Computed values

Calculations on delafossite CuAlO2 in R-3m with r2SCAN+rVV10 yield a unit cell volume (hexagonal axes) of 117.8 Å³ and a number of formula units Z of 3. Calculations on YScTa₂Ga₄As₄ in C222, orthorhombic with PET-MAD-S 1.6 (machine-learned potential) yield a unit cell volume of 424.9 Å³ and a number of formula units Z of 2.